Computed values

BiIrTe (P213) by r2SCAN -> G 74.6 GPa, tensile modulus 185 GPa, Poisson's coefficient ν 0.24, crystallographic density Dx 12.4 g/cm3, incompressibility K 120 GPa, universal elastic anisotropy index 0.14 [experiment: BiIrTe (pyrite type, Pa-3): density 12.79 g/cm³ (298 K, X-ray density)]
tetragonal Au2Pd (No. 139) by HSE06 -> average DOS within approximately ±0.2 eV of the Fermi level 0.201 states/eV per atom, average electron speed at the Fermi level 12.31 10⁵ m/s
orthorhombic PrPtGa (No. 62) by r2SCAN -> stiffness coefficient c11 132 GPa, stiffness coefficient c12 76.3 GPa, stiffness coefficient c13 82.4 GPa, stiffness coefficient c22 166 GPa, stiffness coefficient c23 107 GPa, stiffness coefficient c33 144 GPa
hexagonal TiMnAs (No. 189) by r2SCAN -> average Bader volume of Ti 10.8 Å³, average Bader volume of Mn 12.8 Å³, average Bader volume of As 20.4 Å³
orthorhombic Y3Al4 (No. 71) by r2SCAN -> N(EF) 0.48 per eV per atom
triclinic C6H20N2O9Pt (No. 2) by r²SCAN+rVV10 -> NN H–O separation 0.97 angstrom, NN N–H separation 1.02 angstrom, NN H–C separation 1.09 angstrom, NN C–O separation 1.24 angstrom, C–C nearest-neighbor distance 1.51 angstrom, NN Pt–O separation 1.99 angstrom
orthorhombic barium zirconate (No. 74) by r²SCAN+rVV10 -> net spin moment 0.00 Bohr magnetons per atom
tetragonal Ti2Fe2Rh2InGa (No. 115) by r2SCAN -> K0 160 GPa